{"formula": "GdOs2GeSi", "sg": "I4mm, no. 107", "xc": "DFT-r2SCAN", "field gradient Vzz (Gd) [×10²¹ V/m²]": -20.0, "field gradient's asymmetry (Gd)": 0.00, "quadrupole coupling size (Gd) [MHz]": 613, "highest NQR line (Gd) [MHz]": 307, "field gradient Vzz (Ge) [×10²¹ V/m²]": 3.34, "field gradient's asymmetry (Ge)": 0.00}
{"formula": "SiAs2", "sg": "Pnma, no. 62", "xc": "r2SCAN+rVV10", "field gradient Vzz (Si) [×10²¹ V/m²]": -0.74, "field gradient's asymmetry (Si)": 0.79}